r²SCAN+rVV10 run on hexagonal La6PtAs2 [P-62m] finished: maximum ρλ over the transport axes = 38.6 ×10⁻¹⁶ Ω m², current spin polarization = 9 %
r2SCAN run on Sc3SbPO [P21/m] finished: interband part of Im ε(ω) at a photon energy of 0.5 eV = 22, interband part of Im ε(ω) at a photon energy of 0.75 eV = 13, interband part of Im ε(ω) at a photon energy of 1 eV = 7.8, interband part of Im ε(ω) at a photon energy of 1.25 eV = 5.4, interband part of Im ε(ω) at a photon energy of 1.5 eV = 5.5, interband part of Im ε(ω) at a photon energy of 2 eV = 7.5